V2CuCaBa2F14 (space group C2/c)
functional: r²SCAN+U
unit cell volume: 1098 Å³
number of formula units Z: 4